formula; symmetry; case; method; result
tetragonal BaO2; I4/mmm; +1.2% shear strain between [001] and [110]; DFT-r2SCAN; "mean distance to the nearest neighbour 1.883 Å; shortest distance from O to its first shell of neighbours 1.480 Å; longest distance from O to its first shell of neighbours 1.480 Å"
Mg3Ru; I4/mmm; (100) surface, 6.1 Å film; DFT-r2SCAN; "mean distance to the nearest neighbour 2.709 Å; shortest distance between two atoms 2.548 Å"
UPdGa; P-62m; (10-10) surface, 11.7 Å film; DFT-PBEsol; "mean distance to the nearest neighbour 2.665 Å; distance between the film's outermost nuclei 10.20 Å; shortest distance between two atoms 2.573 Å"
Hf2WPd; P4/mmm; +4.5% uniaxial strain along [110], other dimensions held; DFT-r2SCAN; "mean distance to the nearest neighbour 2.851 Å; shortest distance from Hf to its first shell of neighbours 2.835 Å; longest distance from Hf to its first shell of neighbours 3.411 Å"
ScNbGe; -; thin (001)-oriented layer, approximately 7 Å thick, indexed in the ordered unit cell, with As on the outermost Sc sites; DFT-PBEsol; "mean distance to the nearest neighbour 2.747 Å; height between the outermost atoms 4.494 Å; distance from a replaced site to the nearest atom of the rest of the film 2.751 Å"
Mg3La4Co2(110); P2/m; d_slab = 9.9 Å; DFT-r2SCAN; "mean distance to the nearest neighbour 2.601 Å; distance between the film's outermost nuclei 9.415 Å; shortest distance between two atoms 2.163 Å"
Ag2CuAl2(0001); R-3m; d_slab = 10.7 Å; DFT-r2SCAN; "mean distance to the nearest neighbour 2.653 Å; distance between the film's outermost nuclei 8.397 Å; shortest distance between two atoms 2.570 Å"
Ba2TiSnO6; P4/mmm; keeping the Ba2ZrSnO6 lattice; DFT-PBEsol; "mean distance to the nearest neighbour 2.210 Å; mean distance from the Ti site to its 6 nearest neighbours 2.047 Å"
HgO; P6_3mc; keeping the CdO lattice; DFT-PBEsol; "mean distance to the nearest neighbour 2.171 Å; mean distance from the Hg site to its 4 nearest neighbours 2.198 Å"
ZnGeSe; P3m1; keeping the HgGeSe lattice; r2SCAN+rVV10; "mean distance to the nearest neighbour 2.741 Å; mean distance from the Zn site to its 6 nearest neighbours 3.116 Å"
Zr4C3N; Pm-3m; keeping the Ti4C3N lattice; DFT-r2SCAN; "mean distance to the nearest neighbour 2.151 Å; mean distance from the Zr site to its 6 nearest neighbours 2.151 Å"
HfNbNiSi2(010); C2/m; d_slab = 5.7 Å; DFT-r2SCAN; "mean distance to the nearest neighbour 2.419 Å; distance between the film's outermost nuclei 4.276 Å; shortest distance between two atoms 2.160 Å"
MgZn3Se3Te; Amm2; under biaxial strain of +3% in the (001) plane, other dimensions fixed; DFT-r2SCAN; "mean distance to the nearest neighbour 2.533 Å; shortest distance from Mg to its first shell of neighbours 2.619 Å; longest distance from Mg to its first shell of neighbours 2.658 Å"
Ru2Ni(001); Cmcm; d_slab = 6.3 Å; DFT-r2SCAN; "mean distance to the nearest neighbour 2.531 Å; distance between the film's outermost nuclei 4.151 Å; shortest distance between two atoms 2.530 Å"
HgCd2S2Te; P3m1; keeping the HgZn2S2Te lattice; DFT-r2SCAN; "mean distance to the nearest neighbour 2.475 Å; mean distance from the Cd site to its 4 nearest neighbours 2.500 Å"
ZnAl3(010); C2/m; d_slab = 7.0 Å; DFT-PBEsol; "mean distance to the nearest neighbour 2.714 Å; distance between the film's outermost nuclei 5.523 Å; shortest distance between two atoms 2.642 Å"
BaPd2P4; I4/mmm; keeping the BaNi2P4 lattice; DFT-r2SCAN; "mean distance to the nearest neighbour 2.322 Å; mean distance from the Pd site to its 4 nearest neighbours 2.284 Å"
TiMn2Te6; C2/m; shear strain of +3% between the [010] and [001] directions; rev-vdW-DF2; "mean distance to the nearest neighbour 2.658 Å; shortest distance from Te to its first shell of neighbours 2.645 Å; longest distance from Te to its first shell of neighbours 2.772 Å"